Computed values

formula	symmetry	case	theory	remark	result	expt.
LaZn$_2$GeN	Cmcm	-	r²SCAN	-	G 48.5 GPa; modulus of elasticity in tension 126 GPa; negative ratio of transverse to axial strain 0.29; D$_{calc}$ 7.03 g cm⁻³; bulk modulus (K) 101 GPa; universal elastic anisotropy (A$_U$) 0.46	-
AuSn$_2$	R$\bar{3}$m	-	r²SCAN	-	imaginary dielectric function ε$_2$ (interband only) at 0.5 eV 76; imaginary dielectric function ε$_2$ (interband only) at 0.75 eV 36; imaginary dielectric function ε$_2$ (interband only) at 1 eV 32; imaginary dielectric function ε$_2$ (interband only) at 1.25 eV 39; imaginary dielectric function ε$_2$ (interband only) at 1.5 eV 41; imaginary dielectric function ε$_2$ (interband only) at 2 eV 19	-
magnesium thiogallate (MgGa$_2$S$_4$)	C2/c	-	r²SCAN	-	incompressibility 46 GPa	-
Ni$_4$Al$_3$Ge	R3	-	r²SCAN, from the Fermi surface	-	average plasma frequency 4.09 eV	-
cubic hafnium(IV) nitride	I$\bar{4}$3d	-	r²SCAN	-	phonon cut-off frequency ν$_{max}$ 714 cm-1; arithmetic mean of the phonon frequencies 362 cm-1; Debye temperature θ$_D$ from the average phonon frequency 695 K; largest phonon band gap 87 cm-1; zero-point energy (ZPE) 67.4 meV/atom; specific heat at constant volume at 298 K 0.223 J/g·K	-
Sr$_2$FeAsO$_6$	Fm$\bar{3}$m	-	r²SCAN+U	-	net magnetization 0.00 μB per atom	-
Ba$_2$CuMnAl$_2$F$_{14}$	C2/c	-	r²SCAN+U	-	V$_{zz}$(Ba) 4.32 ×10²¹ V/m²; asymmetry parameter η of the Ba EFG tensor 0.86; unsigned quadrupole coupling constant (QCC) of Ba 24.7 MHz; highest pure quadrupole resonance frequency of barium 13.8 MHz; V$_{zz}$(Cu) -20.8 ×10²¹ V/m²; asymmetry parameter η of the Cu EFG tensor 0.62	-
MnNiRhSn	F$\bar{4}$3m	-	r²SCAN	-	maximum atomic magnetic moment μ$_{max}$ 3.97 Bohr magnetons; μ_0M_s 0.99 T; absolute DOS spin polarization at E$_F$ 56 %; E(lowest non-FM order) − E(FM) 38.7 meV per magnetic atom	MnNiRhSn (L2_1 Heusler, Fm-3m): saturation moment per atom = 1.01 μB
tetragonal AlInAs$_2$ (001) [zincblende (100)]/cubic PbS (100) interface	-	-	r²SCAN+rVV10 with HSE06 band edges	-	barrier height for holes going from the film to the substrate -0.100 eV	-
Mn2Co3Ni5	P4/mmm	on the lattice of Mn2Pt3Ni5	optPBE-vdW	-	net magnetization 1.59 μB per atom	-
Ta$_2$Ni$_3$S$_8$	Pbam	Mo-on-Ta substitution	HSE06	further charges may be stable	(0/+) thermodynamic transition level above the valence band edge 0.61 eV; (0/+) thermodynamic transition level below the conduction band edge 0.48 eV	-
Pd$_3$PtNi$_6$	Pm	Pm atomic arrangement with 18% mixed pairs	EAM (force field)	-	relative energy vs. the Pm ordering with 54% heteroatomic pairs -19.26 meV/atom	-
RhS$_4$	P2$_1$/c	-	r²SCAN+rVV10	-	CIELAB lightness 67; CIELAB red-green coordinate a* 4; CIELAB yellow-blue coordinate b* 1; chroma (C*$_{ab}$) 4	-
pentavanadium trisilicide (V$_5$Si$_3$)	I4/mcm	(110) surface plane, terminated by 2 Si, with 2 V beneath and, on the other side, terminated by 2 V, with Si beneath	r²SCAN	-	mean surface energy γ 2.77 J m⁻²; azimuthally averaged mean surface stress (tensile > 0) 2.8 N/m	-
V$_2$Cu	Immm	-	r²SCAN	-	cell volume per atom 13.2 Å3/atom	-
Rh$_4$Cu$_3$	I4/mmm	-	r²SCAN	-	unscreened plasma energy of the conduction electrons 5.07 eV; lowest unscreened intraband plasma energy over electric-field directions 4.50 eV; localized surface plasmon resonance quality factor −ε$_1$/ε$_2$ at 633 nm 0.66; solar absorptance α$_s$ (opaque) 25 %; luminous transmittance of a 10 nm thick film 14 %; energy width ΔE of the hyperbolic window 0.00 eV	-